Simulation summary

rhombohedral Sb2TeSe2 (space group R3m, no. 160), CB electrons / r²SCAN + spin-orbit coupling (remark: The undoped crystal's own electrons and holes change the coefficient by 10 μV/K or more up to 10¹⁹ per cm³ at 600 K and up to 10¹⁹ at 900 K, and the second set's often at heavier doping and lower temperature too. Those values, of which some even have their sign reversed, hang on the gap, and on giving electrons and holes the same relaxation time. r2SCAN usually makes a gap too narrow. HSE06 gives these bands a gap of 0.32 eV) / highest power factor over relaxation time (with a coefficient of at least 100 microvolt per K, 300 K): 2.1 ×10¹⁰ W/(m K² s) / highest power factor over relaxation time (with a coefficient of at least 100 microvolt per K, 600 K): 11 ×10¹⁰ W/(m K² s)
monoclinic Hf3Ca2O8 (space group C2/m, no. 12), CB electrons / HSE06 + spin-orbit coupling / highest power factor over relaxation time (with a coefficient of at least 100 microvolt per K, 300 K): 5.0 ×10¹⁰ W/(m K² s) / highest power factor over relaxation time (with a coefficient of at least 100 microvolt per K, 600 K): 20 ×10¹⁰ W/(m K² s)